TeSe2 [No. 164] | r2SCAN+rVV10 | unit cell volume: 82.44 Å³ | number of atoms in the cell: 3
MgBaO2 [No. 152] | HSEsol | unit cell volume (12 atoms): 197.6 Å³
V2Hf3O10 [No. 166] | PBEsol | unit cell volume (hexagonal axes): 441.1 Å³ | number of formula units Z: 3
InCuSSe [No. 24] | WC | unit cell volume (Z = 4): 358.8 Å³
ilmenite-type SnMgO3 [No. 148] | r2SCAN | unit cell volume (hexagonal axes): 337.8 Å³ | number of atoms in the cell: 30
Al2AsP [No. 115] | GFN1-xTB (tight binding) | unit cell volume: 85.74 Å³ | number of atoms in the cell: 4
Ir4Si3 [No. 166] | r2SCAN | unit cell volume (hexagonal axes): 2392 Å³ | number of atoms in the cell: 168 | volume per atom: 14.24 Å³
Nb3BiNa11KO16 [No. 1] | r2SCAN | unit cell volume: 408.0 Å³ | number of formula units Z: 1
CdHf [No. 129] | r2SCAN | unit cell volume: 256.7 Å³ | number of formula units Z: 6
Hf6In2N [Fm-3m] | SCAN | unit cell volume (36 atoms): 683.8 Å³
NbV2N3 [No. 174] | LDA | unit cell volume: 57.82 Å³ | number of atoms in the cell: 6
Rb3CsO2 [No. 166] | r2SCAN | unit cell volume (hexagonal axes): 1198 Å³ | number of atoms in the cell: 36 | volume per atom: 33.28 Å³
Chevrel-phase Mo3S4 | r2SCAN | unit cell volume (hexagonal axes, 42 atoms): 810.4 Å³
AgScSeTe [No. 166] | HSE06 | unit cell volume (hexagonal axes, 24 atoms): 595.6 Å³
VTi3Si4 [No. 6] | r2SCAN | unit cell volume (Z = 1): 114.4 Å³
wurtzite BN | PBEsol | unit cell volume (4 atoms): 23.50 Å³
CsB7O12H2 [No. 15] | r2SCAN | unit cell volume (Z = 4): 1035 Å³
La4AsSeS2 [P2/m] | r2SCAN+rVV10 | unit cell volume (8 atoms): 215.8 Å³
Zr6GeSb [Pm-3] | r2SCAN | unit cell volume: 170.6 Å³ | number of atoms in the cell: 8
AgLiH2 [No. 132] | r2SCAN+rVV10 | unit cell volume (Z = 2): 96.32 Å³
GeCSi2O8 [No. 5] | revPBE | unit cell volume: 309.3 Å³ | number of atoms in the cell: 24
Co3Mn [No. 187] | r2SCAN (remark: doubtful) | unit cell volume: 46.09 Å³ | number of atoms in the cell: 4
AlInSc2N4 [No. 156] | PET-OMAD-S (machine-learned potential) | unit cell volume: 108.0 Å³ | number of formula units Z: 1
Mo3VN4 [No. 194] | MACE-MPA-0 (machine-learned potential) | unit cell volume: 155.3 Å³ | number of atoms in the cell: 16